Computed values

formula & symmetry & system & theory & remark & formation energy with Fermi level in mid gap [eV] \\
\hline
AgScP2Se6 & P-31c & As on Se's site, in the growth that favours it most & r²SCAN+rVV10 with HSE06 band edges & further charges may be stable & 0.92 \\
chalcopyrite cadmium tin diphosphide & I$\bar{4}$2d & P$_{Sn}$, in the growth that favours it most & r²SCAN+rVV10 with HSE06 band edges & further charges may be stable & 0.91 \\
KSrF3 & Pmmn & Sr vacancy, in the growth that favours it most & r²SCAN with HSE06 band edges & By its imaginary polar vibration the perfect crystal would distort at 0 K, and these numbers are for the undistorted form & -2.36 \\
Ba$_{6}$Te$_{3}$SeS$_{2}$ & C2/m & N$_{Te}$, site 4g at 0 0.34 0, in the growth that favours it most & r²SCAN+rVV10 with HSE06 band edges & - & 2.24 \\